Computed values

formula  space group  system  theory  remark  result
C12H24INaO6  R-3  -  r2SCAN+rVV10  -  F_vib(50 K) 230 meV atom⁻¹; F_vib(100 K) 228 meV atom⁻¹; F_vib(200 K) 223 meV atom⁻¹; F_vib(298 K) 214 meV atom⁻¹; F_vib(600 K) 170 meV atom⁻¹; F_vib(1000 K) 77 meV atom⁻¹
SrPtTeO6  P312  -4.5% biaxial strain in the (0001) plane, other dimensions held  HSE06  -  calculated minimum vertical band gap 4.729 eV
HfN  P63/mmc  -  PBEsol  -  N(E) within ~0.2 eV of E_F 0.258 states/eV per atom
InPd3Ti  C2/c  -  r2SCAN  -  stiffness coefficient c46 -24.1 GPa
Cs2I5Sc  P4/mmm  -  HSE06  -  volume per atom 51.8 A^3/atom
AlGaSSeTe  P1  -  PET-OMat-S (machine-learned potential)  -  isotropic shear modulus μ (Hill approximation) 17.62 GPa; Young's modulus E in the Hill approximation 42.50 GPa; highest zone-center phonon frequency of the computed cell 451.5 cm-1; mixing enthalpy with respect to Cc GaAlSSe2 and Cc GaAlSTe2 8.409 meV atom⁻¹; VRH Poisson's ratio 0.206; longitudinal wave velocity of the polycrystalline aggregate 3.439 km s⁻¹
Co3Eu2RuSi4  C222  uniaxial strain ∥ [010]: +2%  PBEsol  -  N(E) within ~0.2 eV of E_F 1.166 states/eV per atom; near-E_F spin polarization 62.79 %; highest spin magnetic moment among all atomic sites 6.613 μ_B; strain energy 2.566 meV atom⁻¹; uniaxial stress (+ tensile, − compressive) 2.665 GPa
BaGa3Mg9  C2/m  -  r2SCAN  -  number of electrons per f.u. not assigned to any atom 0.89
RhAsP  P21/c  at 600 K  r2SCAN  -  lattice thermal conductivity along the a axis within a single 100 nm grain 9.3 W/m·K; intragrain lattice thermal conductivity along b for a grain size of 100 nm 11 W/m·K; lattice contribution to the thermal conductivity along c within one grain of size 100 nm 10 W/m·K
B3O9ScSr3  R-3  -  r2SCAN  -  B_0 88 GPa
Co3O8V2  Cmc21  -  r2SCAN+U  -  Pugh's ductility index (B/G) 2.19; longitudinal sound velocity 6.71 km s⁻¹; transverse elastic wave velocity v_t 3.57 km s⁻¹; average acoustic velocity 3.99 km s⁻¹; Debye temperature 533 K; κ_ph,min 1.6 W/m·K
AgAl2NaS4  I-42m  -  r2SCAN  -  ΔE_hull 53 meV atom⁻¹; atomization energy per atom 3.98 eV per atom; ρ 2.97 g/cm³
FLaSe  Pnma  300 K  r2SCAN+rVV10  -  cubic anharmonicity of the forces at classical thermal amplitudes as a percentage of the harmonic term 19; % of heat-carrying phonon scattering from 4ph processes 17; percent of lattice heat conduction due to interband phonon tunneling 6
TiPd3In2  Cmmm  -  r2SCAN  -  electric field gradient (EFG) V_zz at titanium nuclei -1.02 ×10²¹ V/m²; (V_xx − V_yy)/V_zz at the Ti site 0.97; magnitude of e²qQ/h at the Ti site 6.09 MHz; highest ν_NQR(Ti) 1.17 MHz
Cl6RuV  P31m  -  r2SCAN+U+rVV10  -  Ru–Cl nearest-neighbor distance 2.35 Å; V–Cl nearest-neighbor distance 2.37 Å
C4H7I2NTe2  Cc  +1.2% uniaxial strain along [001]  HSE06  -  volume per atom 19.2 A^3/atom
periclase (MgO)  -  B-Ti pair (B_Mg–Ti_Mg)  r2SCAN  B_Mg–Ti_Mg(-2) has rearranged away from the named sites; the host may rearrange around B_Mg–Ti_Mg(-2); some electrons of B_Mg–Ti_Mg(-2) may be the host's own; B_Mg–Ti_Mg can rearrange into a lower defect  E(−1/−2) - E_VBM 5.01 eV
Ba8IrO64Se8V15  Pm  -  r2SCAN  the magnetic order is undecided  largest atom-resolved magnetic moment 0.58 μ_B; saturation magnetization 0.02 T
BiLa12Rh6  Im-3  -  r2SCAN  -  ratio of the two largest principal plasma energies (smaller/larger) 1; solar absorption efficiency of a flat surface 43 %; visible light transmittance of a film 10 nm thick 30 %; plasmonic quality factor −ε_1/ε_2 at 633 nm 0.15; reflectivity at 633 nm 54 %; absolute reflectance anisotropy between polarizations at 633 nm 0 points
CoFePd2  I4/mmm  (1 0 0) facet, 3.7 Å thick film  LDA  -  E_vac − E_F 4.87 eV
BaO12Sr3Ti4  I4mm  (1 0 0) facet, top layer a half layer of Ti4O8, then BaSr3O4, from the bulk band edges  r2SCAN  -  valence band maximum below the vacuum level 5.86 eV
Pd2Pt2Sn  C2/m  -  HSE06  -  calculated E_gap 0.00 eV
Au2CaSe2  P-3m1  lattice parameters set to CaAg2Se2 values  PBEsol  -  lowest zone-center optical phonon frequency (negative if imaginary) -52.61 cm-1
La3MgAl2  P-3m1  -  r2SCAN  -  La–Al nearest-neighbor distance 3.24 Å; La–Mg nearest-neighbor distance 3.36 Å